* Pt2TlSn in Pmmn: r²SCAN reflectance (450 nm) 50 %, reflectance (550 nm) 58 %, reflectance (633 nm) 60 %, reflectance (650 nm) 60 %
* Mg3Pt4Al7 in C2/m: r²SCAN colour CIELAB (L*) 86, colour CIELAB (a*) 0.00, colour CIELAB (b*) 3, colour CIELAB (C*) 3
* RuPtAl<sub>2</sub> in P4/mmm: r²SCAN volume 13.6 Å³/atom
* Mn<sub>4</sub>FeNi<sub>15</sub> in P4/mmm: r²SCAN net moment 1.38 μB/atom
* ZnNiSb<sub>2</sub>S<sub>5</sub> in Cm: r2SCAN+rVV10 largest atomic moment 1.39 μB, magnetisation 0.00 T, lead of parallel spins over the best other order -51 meV per magnetic atom
* TiCo in P4/mmm: GGA-PBEsol density of states within about 0.4 eV of the Fermi level 1.137 states/eV per atom, spin polarisation near the Fermi level 12.22 %, largest spin moment on one atom 0.766 μB
* MgGaAlTeSe<sub>3</sub> in P1: r2SCAN+rVV10 highest phonon frequency 381 cm-1, highest longitudinal phonon frequency at gamma 381 cm-1, mean phonon frequency 179 cm-1, Debye temperature of the mean phonon frequency 344 K, widest phonon gap 30 cm-1, zero point energy 33.4 meV/atom
* Co<sub>3</sub>Pt in Cmmm: r²SCAN site moments (Pt) 0.35 μB
* Ag<sub>2</sub>HgSnI<sub>6</sub> in P1: r2SCAN+rVV10 mean Bader basin volume (Ag) 22.5 Å³, mean Bader basin volume (Hg) 26.8 Å³, mean Bader basin volume (Sn) 25.8 Å³, mean Bader basin volume (I) 44.7 Å³
* GeO in Pca2<sub>1</sub>, point defect Mg<sub>Ge</sub>, Δμ at the growth limit of lowest defect ΔH<sub>f</sub>: r2SCAN+rVV10 with HSE06 band edges formation energy with Fermi level at valence band top (charge 0) 1.32 eV, formation energy with Fermi level at valence band top (charge -1) 3.20 eV, formation energy with Fermi level at valence band top (charge -2) 5.10 eV
* BaMoO<sub>3</sub> in C222<sub>1</sub>: HSE06 sizes of the largest moments within atomic spheres (Mo) 0.87 μB
* CaNiGa<sub>2</sub> in Cmcm, (100) facet, CaNiGa<sub>2</sub> termination above CaNiGa<sub>2</sub>: r²SCAN work function 4.14 eV